With r²SCAN, we obtain for tetragonal TaNi9Ga2 in P4/mmm a convex hull distance ΔE_hull of 0.0 meV per atom, an atomisation energy per atom of 4.95 eV per atom, a density of states at the Fermi energy of 0.48 per eV per atom, a bare electronic specific heat coefficient γ of 13.7 mJ/(mol K²), a ρ_calc of 10.34 g/cm^3 and a ΔH_f (incl. SOC) of -0.325 eV per atom.
With r²SCAN, we obtain for Ti5Mo4In in P4/mmm a convex hull distance ΔE_hull of 79 meV per atom, an atomisation energy per atom of 4.94 eV per atom, a density of states at the Fermi energy of 1.26 per eV per atom, a bare electronic specific heat coefficient γ of 29.7 mJ/(mol K²) and a ρ_calc of 7.46 g/cm^3.
With r²SCAN+rVV10, we obtain for melt-quenched amorphous Si0.61Al0.24Ca0.15O1.346N0.256 (remark: a learned potential made the glass) a vibrational entropy (300 K) of 1.71 k_B per atom and an E_ZPE of 97.3 meV per atom.
With r²SCAN, we obtain for TiAuGaAl in Pmmm a convex hull distance ΔE_hull of 19 meV per atom, an atomisation energy per atom of 4.12 eV per atom, a density of states at the Fermi energy of 0.48 per eV per atom, a bare electronic specific heat coefficient γ of 4.56 mJ/(mol K²), a ρ_calc of 8.99 g/cm^3 and a ΔH_f (incl. SOC) of -0.503 eV per atom.